First-principles data

When hexagonal TiTaWC₃ (space group P6̄) is calculated with BEEF-vdW, the minimum optical phonon frequency ω_min at the Γ point (imaginary modes negative) is 90.74 1/cm.
When trigonal PtSeTe (space group P3̄m1) is calculated with rVV10, the minimum optical phonon frequency ω_min at the Γ point (imaginary modes negative) is 34.38 1/cm.
When rhombohedral Sc₂NO (space group R3̄m) is calculated with HSE06 hybrid DFT, the minimum optical phonon frequency ω_min at the Γ point (imaginary modes negative) is 242.2 1/cm.
We ran MACE-MPA-0 (machine-learned potential) on monoclinic InSr₂SbO₆ (space group C2/m) and found that its minimum optical phonon frequency ω_min at the Γ point (imaginary modes negative) is 73.12 1/cm.